{"compound": "hexagonal Ni₆Si₂B", "space_group": "P6̄2m, hexagonal", "method": "PBEsol, harmonic, at constant volume", "harmonic heat capacity at 298 K by PBEsol [J/(mol K)]": 193.5}
{"compound": "ScBr", "space_group": "R-3m", "method": "PBEsol, harmonic, at constant volume", "harmonic heat capacity at 298 K by PBEsol [J/(mol K)]": 47.6}